* YTi3O6 in R3: PBE volume of the conventional unit cell (hexagonal axes, Z = 3) 346.6 Å³
* IrNiGeSi in Pmc21: PBEsol unit-cell volume (Z = 2) 109.2 Å³, volume per atom 13.65 Å³
* NiAuSn4 in P21/c: r2SCAN unit cell volume (Z = 2) 279.0 Å³
* MgLiCuSnSe4 in I-4: MS1 conventional cell volume (16 atoms) 396.9 Å³